Computed values

r2SCAN meta-GGA predicts that Al2CS (space group P-4m2) (remark: signs depend on the cell's orientation) has a piezoelectric charge constant (d15) of -0.7 pC/N and a piezoelectric charge constant (d31) of 0.6 pC/N.